[r²SCAN] LaGaAl44Si14 in P4/m: net magnetic moment = 0.00 μB/formula unit
[r²SCAN+D4] NbSb2O5Cl in P-1: total spin moment per formula unit = 0.00 μB
[SCAN] CrRuO3 in R3c (remark: not the ground state): magnetic moment = 0.00 μB/formula unit
[r²SCAN+rVV10] FeOTe in Pmma: magnetic moment = 0.00 μB per formula unit
[r²SCAN] Pd3Al in Pm-3m: total magnetic moment = 0.00 μB/formula unit
[r²SCAN] Ni4GeSi3 in P21/m: net magnetic moment = 0.00 μB per formula unit
[PBE] YRhPb in P-62m: magnetic moment = 0.00 μB/formula unit
[r²SCAN] Zn2In2O5 in Cm: net magnetic moment = 0.00 μB per formula unit
[r²SCAN] CuPS3 in P42/mnm: magnetic moment = 0.00 μB/formula unit
[PBE+U] EuPtCl4 in Pbcn (remark: another spin order may be lower): net moment = 7.00 μB/formula unit
[r²SCAN+U+rVV10] Fe2RuO3Cl4 in Immm: net moment = 0.00 μB/formula unit
[r²SCAN] YCo3 in R-3m: magnetic moment per formula unit = 4.03 μB
[r²SCAN+rVV10] NaBaBS3 in P21/c: net magnetic moment per formula unit = 0.00 μB
[PBE] CeIr2 in Fd-3m: magnetic moment = 0.00 μB/formula unit
[r²SCAN+rVV10] KTaCl6 in Pmmn: total magnetic moment per formula unit = 0.00 μB
[r²SCAN+rVV10] NiPd3Co4 in C222 (remark: another spin order may be lower): total magnetic moment = 9.58 μB/formula unit
[r²SCAN+U] CaCuPtO4 in Imma: net moment per formula unit = 0.00 μB
[r²SCAN+rVV10] TaC2O6 in P-3: total spin moment = 0.00 μB per formula unit
[rev-vdW-DF2] VS2 in Pa-3 (remark: another spin order may be lower): total spin moment = 2.99 μB/formula unit
[r²SCAN] LaAuAs in P63/mmc: total magnetic moment per formula unit = 0.00 μB
[r²SCAN] Sc5HfN5 in C2/m: total magnetic moment = 0.00 μB/formula unit
[r²SCAN] InCrS3 in R3c (remark: the magnetic order is undecided): total spin moment = 3.0 μB per formula unit
[r²SCAN+U] NiB4O7 in Cmcm: magnetic moment = 0.00 μB/formula unit
[r²SCAN] CrFeB3 in Cmcm: total spin moment per formula unit = 0.00 μB
[HSE06] NaFeAs2O6 in R3 (remark: not the ground state): total magnetic moment = 5.0 μB/formula unit
[HSE06] HfTa2VO8 in C222 (remark: another spin order may be lower): magnetic moment = 2.97 μB/formula unit
[rMS-RPBEl] NaTbO2 in R-3m (remark: other calculations of this phase find no net moment): magnetic moment = 6.0 μB per formula unit
[r²SCAN+rVV10] InTeI in Pmn21: total spin moment = 0.00 μB per formula unit
[r²SCAN] Ti5MoCu4 in P4/mmm (remark: another spin order may be lower): magnetic moment = 3.26 μB per formula unit
[r²SCAN] HfCu4Be in R3m: net moment = 0.00 μB/formula unit
[PBE+U] Ba2MnB2O6 in R-3m: net moment per formula unit = 0.00 μB
[PBEsol] Ti2Cu3Ga in P2/m (remark: doubtful: it relaxed to a cell whose proportions differ from the given one's by over 8%; another spin order may be lower): net magnetic moment per formula unit = 1.64 μB